Calculated properties

Be2SnSiAs4 (I-4) was studied in hybrid DFT (HSE06), where its unit cell volume equals 326.3 Å³ and its number of formula units Z equals 2. LiTcN₂ (P6₃/mmc) was studied in DFT (r2SCAN), where its unit cell volume equals 72.96 Å³, its number of atoms in the cell equals 8 and its volume per atom equals 9.120 Å³. Within hybrid DFT (HSE06), pyrite-type ZnSe2 (Pa-3) is found to have a unit cell volume of 252.0 Å³ and a number of atoms in the cell of 12. Sr₂OsH₆ (Fm3̄m) was studied in r2SCAN+SOC, where its unit cell volume (36 atoms) equals 442.8 Å³. Ti₄CN₃ (Pm3̄m) was studied in PET-OMAD-S (machine-learned potential), where its unit cell volume equals 75.29 Å³, its number of formula units Z equals 1 and its volume per atom equals 9.411 Å³. Within SevenNet-0 (machine-learned potential), ZrSe (P63mc) is found to have a unit cell volume (Z = 2) of 97.39 Å³. AuSn₃Sb (P2₁/c) was studied in PET-OMAD-S (machine-learned potential), where its unit cell volume (Z = 4) equals 531.9 Å³. RbXeBr3 (P213) was studied in r2SCAN+rVV10, where its unit cell volume equals 839.4 Å³ and its number of formula units Z equals 4. KC₂Sb (P2₁/m) was studied in DFT (r2SCAN), where its unit cell volume equals 612.7 Å³ and its number of atoms in the cell equals 24. KAu₂Cd₄ (P4₂/mnm) was studied in DFT (r2SCAN), where its unit cell volume equals 329.0 Å³ and its number of atoms in the cell equals 14. Within DFT-PBEsol, ZrVCu2Si4 (P4mm) is found to have a unit cell volume (Z = 1) of 110.1 Å³ and a volume per atom of 13.76 Å³. Within DFT-PBEsol, ZrCrSb (Pnma) is found to have a unit cell volume (12 atoms) of 224.5 Å³. Within DFT (r2SCAN), CsBa₂NbO₅ (I4/mcm) is found to have a unit cell volume of 712.4 Å³ and a number of formula units Z of 4. Within MACE-MPA-0 (machine-learned potential), Au is found to have a unit cell volume (4 atoms) of 72.33 Å³. Within DFT (r2SCAN), LiHf₇Si₇Te₇ (P2/c) is found to have a unit cell volume (Z = 2) of 1031 Å³. Within DFT (LDA), WMoAs₂Br₂ (P3m1) is found to have a unit cell volume (6 atoms) of 115.3 Å³.